{"formula": "Ca4FeO5", "sg": "C2/m, #12", "xc": "r2SCAN+U", "cell volume [Å³]": 518.4, "number of atoms in the cell": 40}
{"formula": "inverse perovskite Ti3InN", "xc": "DFT (PBEsol)", "cell volume [Å³]": 71.45, "number of atoms in the cell": 5}
{"formula": "Li3FeO4", "sg": "P2/c", "xc": "r2SCAN+U", "cell volume (16 atoms) [Å³]": 130.7}
{"formula": "skippenite (Bi2Se2Te)", "sg": "R-3m", "xc": "PBE+D3(BJ)", "cell volume (hexagonal axes, 15 atoms) [Å³]": 446.9}
{"formula": "B1 cadmium sulphide", "xc": "DFT (r2SCAN)", "cell volume (Z = 4) [Å³]": 163.1}
{"formula": "Ti4S3O3", "sg": "C2, #5", "xc": "DFT (r2SCAN)", "remark": "doubtful", "cell volume (Z = 2) [Å³]": 293.1}
{"formula": "W2TiSnS8", "sg": "P-6m2, #187", "xc": "rev-vdW-DF2", "cell volume (Z = 1) [Å³]": 230.8, "volume per atom [Å³]": 19.23}
{"formula": "Tl10Sr12O17", "sg": "C2/m, #12", "xc": "hybrid DFT (HSE06)", "cell volume [Å³]": 1587, "number of formula units Z": 2, "volume per atom [Å³]": 20.35}
{"formula": "PtCo2NiGe4", "sg": "Pm, #6", "xc": "r2SCAN+rVV10", "cell volume [Å³]": 110.3, "number of formula units Z": 1}
{"formula": "BaSBr", "sg": "C2/m, #12", "xc": "hybrid DFT (HSE06)", "cell volume (12 atoms) [Å³]": 423.1}
{"formula": "GdV2B6", "sg": "P6/mmm, #191", "xc": "DFT (r2SCAN)", "cell volume [Å³]": 81.63, "number of formula units Z": 1, "volume per atom [Å³]": 9.070}
{"formula": "Sr2MgCu4Zn3", "sg": "P-4m2, #115", "xc": "DFT (r2SCAN)", "cell volume (10 atoms) [Å³]": 194.6}
{"formula": "VMo6Se8", "sg": "P1, #1", "xc": "DFT (r2SCAN)", "cell volume [Å³]": 314.8, "number of formula units Z": 1}
{"formula": "Sc3OsRuAu", "sg": "I4/mmm, #139", "xc": "SCAN+rVV10", "cell volume [Å³]": 406.5, "number of formula units Z": 4, "volume per atom [Å³]": 16.94}
{"formula": "RbLi2ScSb2", "sg": "P-3m1, #164", "xc": "DFT (PBEsol)", "cell volume (Z = 1) [Å³]": 157.8}
{"formula": "Rb2ZrWCl6", "sg": "P-3m1, #164", "xc": "DFT (PBEsol)", "cell volume (Z = 1) [Å³]": 252.7, "volume per atom [Å³]": 25.27}
{"formula": "ZnS", "sg": "P63mc", "xc": "DFT (r2SCAN)", "cell volume (32 atoms) [Å³]": 626.2}
{"formula": "Li7BiGa4O12", "sg": "Pmn21, #31", "xc": "r2SCAN+rVV10", "cell volume [Å³]": 519.8, "number of atoms in the cell": 48}
{"formula": "Zr2TiS3H3Br3", "sg": "Cm, #8", "xc": "r2SCAN+D3(BJ)", "cell volume [Å³]": 412.6, "number of formula units Z": 2}
{"formula": "NaAgClBr", "sg": "R3m", "xc": "WC", "cell volume (hexagonal axes) [Å³]": 274.6, "number of formula units Z": 3}
{"formula": "YNiO2", "sg": "C2/m, #12", "xc": "r2SCAN+U", "cell volume [Å³]": 123.0, "number of atoms in the cell": 8, "volume per atom [Å³]": 15.38}
{"formula": "TiSBr", "sg": "P3m1, #156", "xc": "r2SCAN+rVV10", "cell volume [Å³]": 65.94, "number of formula units Z": 1}
{"formula": "Y5Zn", "sg": "P4/mmm", "xc": "SevenNet-0 (machine-learned potential)", "cell volume [Å³]": 176.8, "number of atoms in the cell": 6}
{"formula": "CaLiGa3", "sg": "I-4m2, #119", "xc": "r2SCAN+SOC", "cell volume (Z = 2) [Å³]": 193.6, "volume per atom [Å³]": 19.36}
{"formula": "In3WN5", "sg": "I-42d, #122", "xc": "DFT (r2SCAN)", "cell volume (Z = 8) [Å³]": 1163}
{"formula": "Cs3K2AgBi2", "sg": "C2/m, #12", "xc": "PET-MAD-S 1.6 (machine-learned potential)", "cell volume [Å³]": 688.2, "number of formula units Z": 2}
{"formula": "Ca6NiPd2In3", "sg": "Cmmm, #65", "xc": "PET-OMat-S (machine-learned potential)", "remark": "doubtful: it relaxed to a cell whose proportions differ from the given one's by over 8%", "cell volume (Z = 2) [Å³]": 600.5, "volume per atom [Å³]": 25.02}
{"formula": "Sr2Al2O5", "sg": "Immm", "xc": "MACE-MPA-0 (machine-learned potential)", "cell volume (18 atoms) [Å³]": 365.1}
{"formula": "Cd3ZnS3Se", "sg": "Pm, #6", "xc": "DFT (PBEsol)", "cell volume (8 atoms) [Å³]": 192.0}
{"formula": "AgIn5Se8", "sg": "P-42m", "xc": "r2SCAN+rVV10", "cell volume (Z = 1) [Å³]": 396.3}
{"formula": "perovskite KCoF3", "sg": "Pm-3m", "xc": "AM05", "cell volume [Å³]": 66.20, "number of formula units Z": 1}
{"formula": "lead indium tantalate", "sg": "Fm-3m, #225", "xc": "hybrid DFT (HSE06)", "cell volume [Å³]": 550.0, "number of formula units Z": 4}